Simulation summary

cubic LiCrO2 (lithium chromium oxide) [Fd-3m, no. 227] by r2SCAN+U → minimum zone-centre optical phonon frequency over the two magnetic orderings 207 cm^-1, zone-center phonon frequency shift due to spin-phonon coupling 59 cm^-1